DFT-r2SCAN gives TaNiVS4 (Imma) a total spin moment of 1.70 μB/formula unit.